lanthanum rhodium germanide La2Rh5Ge4 (Fmmm, #69); r2SCAN; D(EF) 0.48 per eV per atom